According to GGA-PBE, ZnSiO3 (Ibam) has a unit cell volume of 577.1 Å³ and a number of atoms in the cell of 40.
At the r²SCAN level, CaIrZn2 (Cmcm) shows a conventional cell volume (16 atoms) of 302.2 Å³.
At the rVV10 level, ω-Ti shows a unit cell volume of 51.48 Å³ and a number of atoms in the cell of 3.
At the r²SCAN level, triclinic Cu2ZnSnTeSe3 (No. 1) shows a unit cell volume of 195.4 Å³ and a number of formula units Z of 1.
According to SCAN, auricupride (AuCu3) has a cell volume (Z = 1) of 50.95 Å³.
At the WC level, trigonal Ir2Ni (No. 164) shows a unit cell volume of 39.29 Å³ and a number of atoms in the cell of 3.
According to r²SCAN, tetragonal YNiAl5 (No. 123) has a cell volume of 119.9 Å³ and a number of formula units Z of 1.
At the r²SCAN level, hexagonal NbIrAl (No. 189) shows a volume of the unit cell (9 atoms) of 140.3 Å³.
According to r2SCAN-L, tetragonal Nb8Cu2AlIn (No. 89) has a unit cell volume of 208.2 Å³, a number of formula units Z of 1 and a volume per atom of 17.35 Å³.
At the PET-MAD-S 1.6+D3(BJ) (machine-learned potential) level, tetragonal Pb2HfTiO6 (No. 87) shows a volume of the conventional unit cell of 258.3 Å³ and a number of formula units Z of 2.
According to MS2, trigonal ordered Ga0.5Al0.5P (No. 156) has a conventional cell volume (8 atoms) of 165.0 Å³.
At the PET-OMAD-S (machine-learned potential) level, RbCsSc2S4 (P-6m2) shows a unit-cell volume of 192.7 Å³, a number of formula units Z of 1 and a volume per atom of 24.09 Å³.